Calculated properties

Q: What does HSE give for Al$_{2}$Ga$_{4}$As$_{3}$Sb$_{3}$ (No. 156) (under biaxial strain of -3% in the (0001) plane)?
A: The theoretical direct band gap is 0.527 eV.

Task: estimate the HSE06+D3(BJ) result for C4H12Br6O4Ta2 (P-1) (at 1.5 GPa).
Answer: theoretical direct band gap 3.647 eV

Task: estimate the LDA result for ordered InSe$_{0.5}$S$_{0.5}$ (No. 8) (-2% uniaxial strain parallel to [010]).
Answer: theoretical direct band gap 1.384 eV

Task: estimate the HSE03 result for In2Al3PAs4 (Imm2).
Answer: theoretical direct band gap 1.692 eV